Al2Pd3 in P63/mmc / r2SCAN / electronic density of states at the Fermi level N(E_F): 0.23 per eV per atom
IrNb6Ti12 in R-3 / r2SCAN / electronic density of states at the Fermi level N(E_F): 0.78 per eV per atom
InPd14Te in P4/mmm / r2SCAN / electronic density of states at the Fermi level N(E_F): 0.86 per eV per atom
Ir2ZrHfLa in I-4m2 / r2SCAN / electronic density of states at the Fermi level N(E_F): 0.75 per eV per atom
NbAl in P4/mmm / r2SCAN / electronic density of states at the Fermi level N(E_F): 0.51 per eV per atom
Ga4Hf3 in Cmcm / r2SCAN / electronic density of states at the Fermi level N(E_F): 0.43 per eV per atom
Pt3Ba7 in P63mc / r2SCAN / electronic density of states at the Fermi level N(E_F): 0.65 per eV per atom
Sc3CrMn8 in P1 / r2SCAN / electronic density of states at the Fermi level N(E_F): 0.69 per eV per atom
Bi3In2Sr3 in Cmcm / r2SCAN+rVV10 / electronic density of states at the Fermi level N(E_F): 0.21 per eV per atom
TiHf3N2 in Amm2 / r2SCAN / electronic density of states at the Fermi level N(E_F): 0.42 per eV per atom
Ta5Au in Cmmm / r2SCAN / electronic density of states at the Fermi level N(E_F): 0.89 per eV per atom
C14 Os2Pr / r2SCAN / electronic density of states at the Fermi level N(E_F): 0.97 per eV per atom
YbCmTe3 in Cmcm / r2SCAN+rVV10 / electronic density of states at the Fermi level N(E_F): 0.87 per eV per atom
Ga2YSi in P4/mmm / r2SCAN / electronic density of states at the Fermi level N(E_F): 0.38 per eV per atom
Ca4Rh7Bi6 in Im-3m / r2SCAN / electronic density of states at the Fermi level N(E_F): 0.36 per eV per atom
GaAg5Ba6 in Immm / r2SCAN / electronic density of states at the Fermi level N(E_F): 0.88 per eV per atom